Simulation summary

r2SCAN+rVV10 gives PbY<sub>2</sub>I<sub>2</sub> (space group R-3m, #166) a conventional cell volume (hexagonal axes, Z = 3) of 530.9 Å³.

r2SCAN+rVV10 gives RbPuCl<sub>5</sub> (space group C2/c, #15) a volume of the conventional unit cell of 847.8 Å³ and a number of formula units Z of 4.

r2SCAN+U gives SrTiO<sub>2</sub> (space group Cmcm, #63) a unit-cell volume (Z = 4) of 250.9 Å³ and a volume per atom of 15.68 Å³.

rSCAN predicts that Hf<sub>3</sub>Pt<sub>2</sub> (space group P-3m1, #164) has a conventional cell volume (Z = 1) of 104.4 Å³ and a volume per atom of 20.89 Å³.

DFT-PBEsol gives In<sub>2</sub>Ga<sub>2</sub>AsN<sub>3</sub> (space group Fmm2, #42) a unit cell volume (Z = 4) of 504.1 Å³.

PET-OMAD-S (machine-learned potential) predicts that vanadium disilicide (VSi<sub>2</sub>) (space group Fddd, #70) has a cell volume V (24 atoms) of 299.4 Å³ and a volume per atom of 12.48 Å³.

SOGGA gives silver tantalate (AgTaO<sub>3</sub>) (space group Pm-3m, #221) a unit-cell volume (5 atoms) of 61.54 Å³.

WC gives Nb2VAu (space group P4/mmm) a unit cell volume (4 atoms) of 65.82 Å³.